DFT results

At the r2SCAN+rVV10 level, Cl6KLiPb (P312) shows a volume of the unit cell of 251.7 Å³, a number of atoms in the cell of 9 and a volume per atom of 27.97 Å³. According to r2SCAN+rVV10, AsCo4La2Sb3 (Amm2) has a unit cell volume of 388.3 Å³, a number of atoms in the cell of 20 and a volume per atom of 19.41 Å³. According to r2SCAN+D3(BJ), ZrICl (P-1) has a volume of the unit cell of 329.5 Å³ and a number of atoms in the cell of 12. At the DFT (PBE) level, S2ScTl (R-3m) shows a volume of the unit cell (hexagonal axes, 12 atoms) of 283.1 Å³ and a volume per atom of 23.59 Å³.